* NbCrB3 in Cmcm: r2SCAN quadrupole coupling size (Cr) 8.85 MHz, highest NQR line (Cr) 5.10 MHz
* CaTiV$_2$O$_8$ in I$\bar{4}$m2, #119: PET-MAD-S 1.6 (machine-learned potential) volume 11.8 Å³ per atom
* InPS4 in I-4: vdW-DF-cx formation energy -0.39 eV per atom
* Fd$\bar{3}$m C (111) covered by P$\bar{3}$m1 BaMg$_2$Bi$_2$ (0001): r2SCAN+rVV10 shortest distance across 2.22 Å
* Se$_2$Br$_2$ in Aea2, #41: r2SCAN+rVV10 shifted to the HSE06 gap calculated onset above band gap 0.39 eV, onset of direct absorption at 10 per μm 2.63 eV, direct absorption at 589 nm 0.00 per μm, efficiency of an ideal solar cell 0.5 μm thick by direct absorption 9.0 %
* CdGaSbS in R3m, N on S's site, in the growth that favours it most: r2SCAN+rVV10 with HSE06 band edges formation energy with Fermi level in mid gap 1.67 eV
* KAuCl₂ in #12: HSE06 calculated band gap 4.94 eV
* Y$_2$CrSbO$_7$ in Imma, #74: HSE06 calculated band gap 3.53 eV
* Pd6AuBi in Fm-3m: r2SCAN mean Bader charge (Pd) -0.10 e, mean Bader charge (Au) -0.17 e, mean Bader charge (Bi) 0.76 e
* In$_4$AlP$_4$Sb in Cm, #8, neutral aluminum self-interstitial ($\mathrm{Al_{i}}$), 30-atom cell: LDA calculated gap between filled and empty levels 0.000 eV
* Na$_2$CaP$_2$S$_6$·8H$_2$O in C2/c, #15: r2SCAN+rVV10 electron mass within layers 1.1 m_e, electron density of states mass 1.1 m_e, effective density of conduction states at 300 K 2.8e+19 per cm³, distance to the next conduction band 0.25 eV, hole mass 7.3 m_e, hole mass within layers 6.1 m_e
* DyRh₃Si₂ in #191: r2SCAN bulk modulus 193 GPa
* Ho3Ga5O12 in Ia-3d: r2SCAN rms displacement along one axis at 298 K (Ho) 0.062 Å, rms displacement along one axis at 298 K (Ga) 0.061 Å, rms displacement along one axis at 298 K (O) 0.070 Å
* NaLiSe in Pnma, #62: r2SCAN mean phonon frequency (Na) 153 cm-1, mean phonon frequency (Li) 318 cm-1, mean phonon frequency (Se) 116 cm-1
* TaNbCrMn in F$\bar{4}$3m, #216: r2SCAN calculated band gap 0.00 eV
* YAsP$_4$ in P2$_1$/m, #11, at 300 K: r2SCAN lattice thermal conductivity within one 100 nm grain (a) 3.5 W/(m K), lattice thermal conductivity within one 100 nm grain (b) 5.2 W/(m K), lattice thermal conductivity within one 100 nm grain (c) 4.9 W/(m K)